Simulation summary

the study of adsorption in BEEF-vdW (on RPBE's structures) gives the (103) surface plane of neodymium nickel germanide (NdNi2Ge2) in I4/mmm (slab: large) a BEEF-vdW ensemble spread of the H* binding energy of 0.07 eV, a BEEF-vdW ensemble spread of the S* binding energy of 0.15 eV and a BEEF-vdW ensemble uncertainty in the adsorption energy difference between H and S of 0.15 eV.